We ran r2SCAN on Ni4AgSn2Sb (I4/mmm, tetragonal) and found that its density of electronic states g(E) within roughly 0.2 eV on either side of the Fermi level is 0.638 states/eV per atom.

When SnGe6Si (R3m, rhombohedral) is calculated with r2SCAN, the density of electronic states g(E) within roughly 0.2 eV on either side of the Fermi level is 0.015 states/eV per atom.

When Zr3TiNb2Ge4 (Amm2, orthorhombic) is calculated with HISS+SOC, the density of electronic states g(E) within roughly 0.2 eV on either side of the Fermi level is 0.327 states/eV per atom.

When NiAg2 (I4/mmm, tetragonal) is calculated with r2SCAN+SOC (remark: doubtful: the average over energy may be far from the value at the Fermi level itself, and can even change the other way), the density of electronic states g(E) within roughly 0.2 eV on either side of the Fermi level is 0.688 states/eV per atom.

We ran r2SCAN on InGaSb2 (P4/mmm, tetragonal) (uniaxial strain ∥ [110]: +3%) and found that its density of electronic states g(E) within roughly 0.2 eV on either side of the Fermi level is 0.566 states/eV per atom and its average band velocity magnitude at EF is 8.578 10⁵ m/s.

We ran r2SCAN+SOC on TiPtAg (P4/nmm, tetragonal) and found that its density of electronic states g(E) within roughly 0.2 eV on either side of the Fermi level is 0.418 states/eV per atom.

When Mo4Ir3Pt (Cmm2) is calculated with optB86b-vdW, the density of electronic states g(E) within roughly 0.2 eV on either side of the Fermi level is 0.576 states/eV per atom.

When CdRhNiPb (F-43m, cubic) is calculated with rSCAN, the density of electronic states g(E) within roughly 0.2 eV on either side of the Fermi level is 0.756 states/eV per atom and the average band velocity magnitude at EF is 4.643 10⁵ m/s.